Calculated properties

Ir1 Ni1 Zr1 in P6₃/mmc | r2SCAN | ε_2^inter(0.5 eV): 44 | ε_2^inter(0.75 eV): 28 | ε_2^inter(1 eV): 18 | ε_2^inter(1.25 eV): 19 | ε_2^inter(1.5 eV): 26 | ε_2^inter(2 eV): 24
Ga2 Sm1 in P6/mmm | r2SCAN | ε_2^inter(3 eV): 14 | ε_2^inter(5 eV): 10
Ba4 Mg1 Zn3 in P4/mmm | r2SCAN | ε_2^inter(0.5 eV): 35 | ε_2^inter(0.75 eV): 29 | ε_2^inter(1 eV): 25 | ε_2^inter(1.25 eV): 15 | ε_2^inter(1.5 eV): 9.4 | ε_2^inter(2 eV): 14
Mg1 Ru1 Sn1 in Fdd2 | r2SCAN | ε_2^inter(0.5 eV): 0.00 | ε_2^inter(0.75 eV): 0.36 | ε_2^inter(1 eV): 16 | ε_2^inter(1.25 eV): 40 | ε_2^inter(1.5 eV): 31 | ε_2^inter(2 eV): 21
sillenite Bi₁₂GaO₂₀ | r2SCAN | ε_2^inter(0.5 eV): 1.1 | ε_2^inter(0.75 eV): 0.69 | ε_2^inter(1 eV): 0.20 | ε_2^inter(1.25 eV): 0.77 | ε_2^inter(1.5 eV): 1.0 | ε_2^inter(2 eV): 0.29
Al4 Au8 La1 in I4/mmm | r2SCAN | ε_2^inter(0.5 eV): 81 | ε_2^inter(0.75 eV): 59 | ε_2^inter(1 eV): 54 | ε_2^inter(1.25 eV): 33 | ε_2^inter(1.5 eV): 26 | ε_2^inter(2 eV): 17
Ga1 Ge1 La1 in Cc | r2SCAN | ε_2^inter(3 eV): 16 | ε_2^inter(5 eV): 11
Au1 Ca2 Ge3 Zn4 in P4̄m2 | r2SCAN | ε_2^inter(3 eV): 21 | ε_2^inter(5 eV): 6.9
N2 P1 Si1 Ti4 in P6̄m2 | r2SCAN | ε_2^inter(0.5 eV): 68 | ε_2^inter(0.75 eV): 38 | ε_2^inter(1 eV): 32 | ε_2^inter(1.25 eV): 35 | ε_2^inter(1.5 eV): 29 | ε_2^inter(2 eV): 25
Ir2 Zn1 Zr1 in P4/mmm | r2SCAN | ε_2^inter(0.5 eV): 13 | ε_2^inter(0.75 eV): 14 | ε_2^inter(1 eV): 22 | ε_2^inter(1.25 eV): 31 | ε_2^inter(1.5 eV): 31 | ε_2^inter(2 eV): 28
Cd1 In5 La2 in I4/mmm | r2SCAN | ε_2^inter(3 eV): 6.3 | ε_2^inter(5 eV): 8.1
ScNiIr2B in P4/mmm | r2SCAN | ε_2^inter(0.5 eV): 32 | ε_2^inter(0.75 eV): 38 | ε_2^inter(1 eV): 26 | ε_2^inter(1.25 eV): 25 | ε_2^inter(1.5 eV): 24 | ε_2^inter(2 eV): 25
Sc1 Sn2 Y1 Zn2 in P6₃/mmc | r2SCAN | ε_2^inter(0.5 eV): 6.5 | ε_2^inter(0.75 eV): 16 | ε_2^inter(1 eV): 25 | ε_2^inter(1.25 eV): 26 | ε_2^inter(1.5 eV): 29 | ε_2^inter(2 eV): 23
CaBi2Sb in P4/mmm | r²SCAN+rVV10 | ε_2^inter(3 eV): 8.2 | ε_2^inter(5 eV): 5.2
Ti6AuSb2 in P-62m | r2SCAN | ε_2^inter(3 eV): 17 | ε_2^inter(5 eV): 7.9
Al1 Ni3 Y3 in Cmcm | r2SCAN | ε_2^inter(0.5 eV): 94 | ε_2^inter(0.75 eV): 59 | ε_2^inter(1 eV): 38 | ε_2^inter(1.25 eV): 26 | ε_2^inter(1.5 eV): 21 | ε_2^inter(2 eV): 16
Ba2 P1 Pt6 Si1 in R3̄m | r2SCAN | ε_2^inter(0.5 eV): 55 | ε_2^inter(0.75 eV): 41 | ε_2^inter(1 eV): 24 | ε_2^inter(1.25 eV): 14 | ε_2^inter(1.5 eV): 13 | ε_2^inter(2 eV): 16
Al1 Cr1 Ru1 V1 in F4̄3m | r2SCAN | ε_2^inter(3 eV): 28 | ε_2^inter(5 eV): 8.8
SrCa2LaS4 in P2/m | r2SCAN | ε_2^inter(0.5 eV): 0.06 | ε_2^inter(0.75 eV): 0.22 | ε_2^inter(1 eV): 1.3 | ε_2^inter(1.25 eV): 0.67 | ε_2^inter(1.5 eV): 0.61 | ε_2^inter(2 eV): 0.79
Pd4 Sc1 Zn3 in R3̄m | r2SCAN | ε_2^inter(3 eV): 11 | ε_2^inter(5 eV): 6.5
Ir2 La3 Si2 in Cmcm | r2SCAN | ε_2^inter(0.5 eV): 59 | ε_2^inter(0.75 eV): 46 | ε_2^inter(1 eV): 39 | ε_2^inter(1.25 eV): 28 | ε_2^inter(1.5 eV): 21 | ε_2^inter(2 eV): 16
YbNi2P2 in I4/mmm | r2SCAN | ε_2^inter(0.5 eV): 38 | ε_2^inter(0.75 eV): 39 | ε_2^inter(1 eV): 25 | ε_2^inter(1.25 eV): 17 | ε_2^inter(1.5 eV): 14 | ε_2^inter(2 eV): 14
Ba2RhAg in Amm2 | r2SCAN | ε_2^inter(3 eV): 10 | ε_2^inter(5 eV): 2.8
Pt5 Sc3 in Cmmm | r2SCAN | ε_2^inter(3 eV): 14 | ε_2^inter(5 eV): 14